Calculations on K2PO4 [P21/c] with r2SCAN yield an average Bader volume per K atom of 19.2 Å3, an average Bader volume per P atom of 3.0 Å3 and an average Bader volume per O atom of 16.8 Å3. Calculations on ZrInCuS3 [P21/m] with r2SCAN yield an average Bader volume per Cu atom of 12.2 Å3, an average Bader volume per In atom of 27.5 Å3, an average Bader volume per Zr atom of 12.5 Å3 and an average Bader volume per S atom of 26.5 Å3. Calculations on Ca4HoO10B3 [Cm] with r2SCAN yield an average Bader volume per Ca atom of 11.7 Å3, an average Bader volume per Ho atom of 13.5 Å3, an average Bader volume per B atom of 1.6 Å3 and an average Bader volume per O atom of 15.6 Å3. Calculations on MnTa8 [I4/mmm] with r2SCAN yield an average Bader volume per Ta atom of 17.8 Å3 and an average Bader volume per Mn atom of 15.2 Å3. Calculations on CrMoW [Amm2] with r2SCAN yield an average Bader volume per W atom of 16.7 Å3, an average Bader volume per Mo atom of 15.3 Å3 and an average Bader volume per Cr atom of 11.3 Å3. With r2SCAN, we obtain for NbNaO2 [P63/mmc] an average Bader volume per Na atom of 7.3 Å3, an average Bader volume per Nb atom of 11.6 Å3 and an average Bader volume per O atom of 12.3 Å3. Calculations on Rb2CeCu3Te5 [C2/m] with r2SCAN+rVV10 yield an average Bader volume per Rb atom of 27.9 Å3, an average Bader volume per Ce atom of 21.7 Å3, an average Bader volume per Cu atom of 15.2 Å3 and an average Bader volume per Te atom of 41.1 Å3. With r2SCAN, we obtain for In4Pd2LaSr [Amm2] an average Bader volume per Sr atom of 19.3 Å3, an average Bader volume per La atom of 24.1 Å3, an average Bader volume per Pd atom of 24.0 Å3 and an average Bader volume per In atom of 25.6 Å3. With r2SCAN, we obtain for Ni2TbB2C [I4/mmm] an average Bader volume per Tb atom of 14.5 Å3, an average Bader volume per Ni atom of 11.8 Å3, an average Bader volume per B atom of 6.5 Å3 and an average Bader volume per C atom of 13.6 Å3. With r2SCAN+rVV10, we obtain for ScTlCs2I6 [R-3] an average Bader volume per Cs atom of 43.5 Å3, an average Bader volume per Tl atom of 31.7 Å3, an average Bader volume per Sc atom of 11.4 Å3 and an average Bader volume per I atom of 53.5 Å3. With r2SCAN+rVV10, we obtain for GeB2F8 [C2/m] an average Bader volume per Ge atom of 14.5 Å3, an average Bader volume per B atom of 1.0 Å3 and an average Bader volume per F atom of 12.9 Å3. With r2SCAN+rVV10, we obtain for C13H15ClO [P-1] an average Bader volume per C atom of 9.9 Å3, an average Bader volume per H atom of 6.5 Å3, an average Bader volume per O atom of 17.7 Å3 and an average Bader volume per Cl atom of 29.4 Å3. Calculations on Cu7Mg [Fm-3m] with r2SCAN yield an average Bader volume per Mg atom of 5.0 Å3 and an average Bader volume per Cu atom of 13.1 Å3. Calculations on Ni3Mn2Ti(PO4)6 [P1] with r2SCAN+U yield an average Bader volume per Ni atom of 8.8 Å3, an average Bader volume per Mn atom of 8.8 Å3, an average Bader volume per Ti atom of 7.0 Å3, an average Bader volume per P atom of 2.8 Å3 and an average Bader volume per O atom of 14.7 Å3. Calculations on SrCu5Au7 [Imm2] with r2SCAN yield an average Bader volume per Sr atom of 16.4 Å3, an average Bader volume per Cu atom of 11.9 Å3 and an average Bader volume per Au atom of 19.8 Å3. Calculations on V2Ba3Se8 [R-3m] with r2SCAN+rVV10 yield an average Bader volume per Ba atom of 27.9 Å3, an average Bader volume per V atom of 10.6 Å3 and an average Bader volume per Se atom of 34.5 Å3.